DFT results

Formula & Symmetry & Case & Theory & Result \\
\hline
orthorhombic PtRhZr$_2$ & No. 38 & - & r²SCAN & ⟨V$_{Bader}$⟩(Zr) 13.7 Å³; ⟨V$_{Bader}$⟩(Rh) 22.7 Å³; ⟨V$_{Bader}$⟩(Pt) 24.6 Å³ \\
CaScSn6 & P4/mmm & - & r²SCAN & zz component of the Ca electric-field-gradient tensor in its principal axis system 0.57 ×10²¹ V/m²; EFG asymmetry (Ca) 0.00; magnitude of e²qQ/h at the Ca site 0.565 MHz; Ca NQR frequency ν$_{NQR}$ (highest line) 0.121 MHz; zz component of the Sc electric-field-gradient tensor in its principal axis system -0.69 ×10²¹ V/m²; EFG asymmetry (Sc) 0.00 \\
tetragonal In$_5$RhCa & No. 123 & - & r²SCAN & volume 23.2 Å^3/atom \\
orthorhombic ordered GeTe$_{0.8}$S$_{0.2}$ & No. 44 & (010) face, top layer GeTe, then Te & r2SCAN+rVV10 & surface energy σ 0.33 J/m² \\
triclinic C$_4$H$_{12}$CaO$_{10}$ & No. 2 & - & r2SCAN+rVV10 shifted to the HSE06 gap & direct optical absorption onset E$_{onset}$ at 1 μm⁻¹ 6.34 eV; calculated blueshift of the absorption onset from the bandgap 0.20 eV; direct optical absorption onset E$_{onset}$ at 10 μm⁻¹ 6.39 eV; optical absorption coefficient for vertical transitions at a wavelength of 589 nm 0.00 per μm; limiting efficiency of a 0.5-micrometre-thick solar cell based on the direct absorption spectrum 0.0 % \\
trigonal Zr$_3$SeTe$_5$ & No. 156 & - & r2SCAN+D3(BJ) & density of states N(E) averaged over approximately E$_F$ ± 0.2 eV 0.203 states/eV per atom \\
cubic UGaBa$_2$O$_6$ & No. 225 & - & r2SCAN+U & E$_{hull}$ 0.0 meV atom⁻¹; calculated density 7.80 g/cm³ \\
trigonal Pt$_3$SSe$_2$Te$_3$ & No. 156 & +3% uniaxial strain along [1-100], other dimensions held & r2SCAN+D3(BJ) & min. optical phonon freq. at Γ (imag. as negative) 22.09 1/cm \\
tetragonal AgNi$_9$Nb$_2$ & No. 123 & - & r²SCAN & shortest Nb–Ni distance 2.49 Å; smallest nickel–nickel separation d$_{min}$ 2.54 Å; shortest Ni–Ag distance 2.57 Å \\
RbMoH2Cl8 & P-1 & - & r2SCAN+U+rVV10 & hole mass m$_h$ at 11 degrees from [101] 4.3 m_e; hole mass m$_h$ at 22 degrees from [11$\bar{1}$] 8.0 m_e; hole effective mass at 19° from the normal to the ac plane 11 m_e \\
monoclinic AlPt$_3$KO$_8$ & No. 8 & - & r2SCAN + spin-orbit coupling & VB spin splitting 34 meV; spin-orbit-induced spin splitting in the conduction band 88 meV \\
tetragonal Bi$_2$Sr$_2$BaO$_6$ & No. 139 & - & r²SCAN & formation energy from the elements -2.14 eV per atom \\
trigonal GaScTeO$_6$ & No. 163 & at 600 K & r²SCAN & a-axis lattice thermal conductivity of a single 100 nm grain 4.3 W m-1 K-1; lattice thermal conductivity κ$_L$ of an individual 100 nm crystallite along the b axis 4.3 W m-1 K-1; grain-interior phonon thermal conductivity parallel to c at 100 nm grain size 3.5 W m-1 K-1 \\
triclinic Sr$_2$B$_6$O$_{11}$ & No. 2 & - & HSE & calculated min. direct gap 6.98 eV \\
orthorhombic InLiBr$_2$ & No. 62 & - & r2SCAN+rVV10 & shortest Li–Br distance 2.52 Å; shortest In–Br distance 3.14 Å \\
NbMoVCrC2 & P4mm & - & vdW-DF3-opt1 & density of states N(E) averaged over approximately E$_F$ ± 0.4 eV 0.597 states/eV per atom; energy relative to the composition-weighted average of NbMoCr$_2$C$_2$ and NbMoV$_2$C$_2$ in their P4mm forms -27.21 meV atom⁻¹ \\